{"compound": "CaNi2O6Te", "space_group": "#146", "method": "r²SCAN+U shifted to the HSE06 gap", "RI (long-wavelength limit)": 1.96, "high-frequency dielectric constant ε_∞": 3.84, "optical constant n at 589 nm": 2.00, "birefringence Δn at long wavelengths": 0.016, "birefringence at 589 nm": 0.016, "Abbe number": 31}
{"compound": "Al5Cu2Ni3", "space_group": "#166", "method": "r2SCAN", "computed E_gap [eV]": 0.00}